DFT results

OsTe₂Cl₁₂ (P1̄, no. 2) was studied in DFT-HSE06, where its calculated band-gap energy equals 1.37 eV.
Within r²SCAN+rVV10, Rb₂PtSe₂ (Immm, no. 71) is found to have an atomic volume of 28.7 Å3/atom.
AgPdSbSe₃ (P2₁2₁2₁, no. 19) was studied in r²SCAN+SOC, where its spin splitting ΔEVB equals 29 meV and its conduction-band spin splitting equals 10 meV.
CaAg₃Au₂ (Imm2, no. 44) was studied in DFT-PBEsol, where its DOS within ~0.4 eV of EF equals 0.375 states/eV per atom, its isotropic shear modulus μ (Hill approximation) equals 33.92 GPa, its Young's modulus (Voigt–Reuss–Hill average) equals 91.51 GPa, its maximum zone-centre vibrational frequency of the computational cell equals 245.3 cm^-1, its E_mix (ref. CaAu₅ and CaAg₅, both F4̄3m) equals -45.19 meV atom⁻¹ and its Poisson's ratio νH in the Hill approximation equals 0.349.
H2Sb2ZrO6 (P-3m1) was studied in HSE06+D3 (remark: doubtful: two programs disagree under rVV10), where its lattice parameter c equals 5.714 angstrom.
Within HSEsol+SOC, the (110) surface plane of SrCa₃Ge₂ (Pmc2₁, no. 26) (slab thickness = 8.5 Å) is found to have a calculated band-gap energy of 0.41 eV.
Within DFT-r2SCAN, FeNi₉Sn₂ (P4/mmm, no. 123) is found to have an atomic volume of 12.0 Å3/atom.
Within r²SCAN with HSE06 band edges, Si(B) in Ba₂Mg(BO₃)₂ (R3̄m, no. 166) is found to have an emission linewidth at room temperature for hole capture by the 0 charge state of 0.91 eV.
CaSn₂O₂(PO₄)₂ (Fddd, no. 70) was studied in DFT-r2SCAN, where its elastic shear modulus equals 61.6 GPa, its elastic modulus equals 159 GPa, its negative ratio of transverse to axial strain equals 0.29, its calculated density equals 4.56 g/cm³, its bulk modulus equals 124 GPa and its elastic anisotropy (universal index) equals 0.27.
Within DFT-r2SCAN, C40 chromium disilicide (P6₂22, no. 180) (evaluated at temperature T = 300 K) is found to have a median heat-carrier MFP of 39 nm, a median group velocity of heat-carrying phonons of 4.9 km/s and a τ_median of heat-conducting phonons of 8.9 ps.
La₆IrPt₂Br₃ (C2/m, no. 12) was studied in r²SCAN+rVV10, where its atomic volume equals 30.1 Å3/atom.
VPd₁₄Sn (P4/mmm, no. 123) was studied in DFT-r2SCAN, where its Sn 5p orbital occupancy per atom equals 2.5 and its EF-referenced center of mass of the occupied Sn 5p partial DOS equals -4.38 eV.